DFT results

1. CaMg14Hf [P4/mmm]: r2SCAN meta-GGA calcium electric field gradient (Vzz) 0.62 ×10²¹ V/m², calcium electric field gradient (EFG) asymmetry parameter 0.00, absolute value of the nuclear quadrupole coupling constant of calcium 0.610 MHz, highest-frequency Ca NQR line 0.131 MHz, hafnium electric field gradient (Vzz) -3.45 ×10²¹ V/m², hafnium electric field gradient (EFG) asymmetry parameter 0.00